Computed values

With r2SCAN meta-GGA, we obtain for Li substituting for Al (site 2 of 3) in MoAl5 (P6322) (10% Li) a DOS near EF (about ±0.4 eV) of 0.482 states/eV per atom.